First-principles data

Formula; Symmetry; System; Method; Result
Ca2RhZn3; R-3m; -; r2SCAN; "energy above hull 25 meV/atom; cohesive energy 2.75 eV/atom; states at Fermi level 0.56 per eV per atom; unenhanced Sommerfeld coefficient 7.98 mJ/(mol K²); density 5.65 g/cm³"
Nb2Ga; I4/mcm; -; r2SCAN; "energy above hull 39 meV/atom; cohesive energy 5.57 eV/atom; states at Fermi level 0.54 per eV per atom; unenhanced Sommerfeld coefficient 3.81 mJ/(mol K²); density 8.30 g/cm³"
Ce2Ni5Zn2; R-3m; -; r2SCAN; "energy above hull 42 meV/atom; cohesive energy 4.12 eV/atom; states at Fermi level 1.07 per eV per atom; unenhanced Sommerfeld coefficient 22.68 mJ/(mol K²); density 8.75 g/cm³"
Sr2PdPtN; P4/mmm; -; r2SCAN; "energy above hull 84 meV/atom; cohesive energy 4.31 eV/atom; states at Fermi level 0.27 per eV per atom; unenhanced Sommerfeld coefficient 3.20 mJ/(mol K²); density 7.45 g/cm³; formation energy with spin-orbit coupling -0.667 eV/atom"
ScIrH3; Cmcm; -; r2SCAN; "energy above hull 0.0 meV/atom; cohesive energy 4.28 eV/atom; states at Fermi level 0.10 per eV per atom; unenhanced Sommerfeld coefficient 1.20 mJ/(mol K²); density 9.02 g/cm³; formation energy with spin-orbit coupling -0.645 eV/atom"
HfTaN; C2/m; -; r2SCAN; "energy above hull 76 meV/atom; cohesive energy 7.58 eV/atom; states at Fermi level 0.19 per eV per atom; unenhanced Sommerfeld coefficient 1.32 mJ/(mol K²); density 14.5 g/cm³; formation energy with spin-orbit coupling -1.211 eV/atom"
CaNi2O4; Pnma; -; r2SCAN+U; "energy above hull 10 meV/atom; states at Fermi level 0.28 per eV per atom; unenhanced Sommerfeld coefficient 4.55 mJ/(mol K²); density 5.33 g/cm³"
Ba8NiAgAu2; P2/m; -; r2SCAN; "energy above hull 42 meV/atom; cohesive energy 2.85 eV/atom; states at Fermi level 0.80 per eV per atom; unenhanced Sommerfeld coefficient 22.6 mJ/(mol K²); density 4.78 g/cm³; formation energy with spin-orbit coupling -0.294 eV/atom"
YScMg3; P-1; -; r2SCAN; "energy above hull 80 meV/atom; cohesive energy 2.66 eV/atom; states at Fermi level 0.79 per eV per atom; unenhanced Sommerfeld coefficient 9.35 mJ/(mol K²); density 2.75 g/cm³"
Mg3HfTi2Ag6; Cmmm; -2% uniaxial deformation along [100]; PBEsol+DMFT; electronic heat capacity coefficient γ 38.00 mJ/(mol K²)
Hf2NbNi; P4/mmm; -; r2SCAN; "energy above hull 97 meV/atom; cohesive energy 6.11 eV/atom; states at Fermi level 0.90 per eV per atom; unenhanced Sommerfeld coefficient 8.52 mJ/(mol K²); density 11.78 g/cm³; formation energy with spin-orbit coupling -0.159 eV/atom"
La2Au4InSn3; P-4m2; -; r2SCAN; "energy above hull 0.0 meV/atom; cohesive energy 4.07 eV/atom; states at Fermi level 0.35 per eV per atom; unenhanced Sommerfeld coefficient 8.2 mJ/(mol K²); density 10.5 g/cm³; formation energy with spin-orbit coupling -0.710 eV/atom"
Cs2PaCl6; Fm-3m; -; r2SCAN+rVV10; "vibrational entropy (50 K) 92.7 J/(mol K); vibrational entropy (100 K) 194.4 J/(mol K); vibrational entropy (200 K) 326.7 J/(mol K); vibrational entropy (298 K) 410.4 J/(mol K); vibrational entropy (600 K) 564.3 J/(mol K); vibrational entropy (1000 K) 678.6 J/(mol K)"
CaNi2Si; Pmmn; -; r2SCAN; "energy above hull 0.0 meV/atom; cohesive energy 4.56 eV/atom; states at Fermi level 0.34 per eV per atom; unenhanced Sommerfeld coefficient 3.20 mJ/(mol K²); density 4.58 g/cm³"
BaRh2In5; Immm; -; r2SCAN; "energy above hull 23 meV/atom; cohesive energy 3.64 eV/atom; states at Fermi level 0.50 per eV per atom; unenhanced Sommerfeld coefficient 9.36 mJ/(mol K²); density 7.88 g/cm³"
Ga2GeO5; P2/m; -; PET-MAD, harmonic, at constant volume, on a structure that the potential relaxed and DFT didn't; harmonic heat capacity at 298 K by a learned potential 143.2 J/(mol K)